Computed values

Q: What does r²SCAN+SOC give for holes in Ag2Ga2Te3Se (space group C2) (remark: The undoped crystal's own electrons and holes change the coefficient by 10 μV/K or more up to 10¹⁸ per cm³ at 900 K, and the second set's often at heavier doping and lower temperature too. Those values hang on the gap, and on giving electrons and holes the same relaxation time. r2SCAN usually makes a gap too narrow. HSE06 gives these bands a gap of 1.11 eV)?
A: The Seebeck coefficient S at T = 900 K and doping concentration 1e+18 cm⁻³ is 342 μV K⁻¹, the Seebeck coefficient S at T = 900 K and doping concentration 1e+19 cm⁻³ is 418 μV K⁻¹, the Seebeck coefficient S at T = 900 K and doping concentration 1e+20 cm⁻³ is 242 μV K⁻¹ and the Seebeck coefficient S at T = 900 K and doping concentration 1e+21 cm⁻³ is 101 μV K⁻¹.

Task: estimate the HSE06+SOC result for n-type carriers in thallium hexafluoroantimonate (TlSbF<sub>6</sub>) (space group R-3m).
Answer: Seebeck coefficient S at T = 300 K and doping concentration 1e+18 cm⁻³ -572 μV K⁻¹, Seebeck coefficient S at T = 300 K and doping concentration 1e+19 cm⁻³ -375 μV K⁻¹, Seebeck coefficient S at T = 300 K and doping concentration 1e+20 cm⁻³ -187 μV K⁻¹ and Seebeck coefficient S at T = 300 K and doping concentration 1e+21 cm⁻³ -57 μV K⁻¹

Q: What does r2SCAN give for Ca1 Cu1 F4 (space group I4/mcm)?
A: The B<sub>0</sub> is 88 GPa.

Task: estimate the r²SCAN+rVV10 shifted to the HSE06 gap result for Na2 Pu2 Se6 U1 (space group C2/m).
Answer: computed energy difference ΔE (absorption onset minus band gap) 0.05 eV, optical absorption edge at 10 μm⁻¹ (direct transitions only) 2.09 eV and η<sub>max</sub> of an ideal 0.5 μm thick solar cell (direct transitions only) 24.5 %

Task: estimate the r2SCAN result for Ca1 O6 Ra2 W1 (space group Fm-3m).
Answer: energy above the convex hull 0.0 meV atom⁻¹, cohesion energy 6.02 eV per atom, mass per unit volume 8.34 g/cm^3 and formation enthalpy with spin-orbit coupling -3.008 eV per atom

Q: What does r²SCAN+rVV10 give for the 121Sb Mössbauer spectrum of Sb1 Se1 (space group C2/m)?
A: The isomer shift at Sb nuclei (InSb standard) is -4.35 mm/s, the e²qQ for Sb is 11.57 mm/s, the EFG tensor eigenvalue V<sub>zz</sub> for Sb is -26.4 ×10²¹ V/m² and the quadrupole asymmetry parameter for antimony is 0.46.

Q: What does r2SCAN give for Pt2B (space group P63/mmc)?
A: The magnetic moment per atom is 0.0 μB per atom.

Task: estimate the rVV10 result for the W<sub>Mo</sub> defect in Al5 Mo1 (space group P6<sub>3</sub>22) (1-in-6 replacement) (remark: doubtful: it includes the strain energy of another functional's geometry).
Answer: ΔE<sub>sub</sub> 0.5 eV

Task: estimate the HSE06+D3 result for titanium trisulfide (TiS<sub>3</sub>) (space group P2<sub>1</sub>/m).
Answer: formation energy from the elements -1.2 eV per atom

Q: What does r²SCAN+rVV10 give for Ba3 Bi1 O1 (space group Pm-3m)?
A: The elastic stiffness C11 is 77.7 GPa, the elastic stiffness C12 is 26.4 GPa and the elastic stiffness C44 is 23.5 GPa.

Q: What does r2SCAN give for CsCl-type CoGa?
A: The mean Co Bader volume is 11.9 Å³ and the mean Ga Bader volume is 11.4 Å³.

Q: What does r²SCAN+rVV10 give for Cu<sub>3</sub>NbSe<sub>4</sub> (100) covered by ThN (100)?
A: The shortest distance across the interface is 1.90 Å.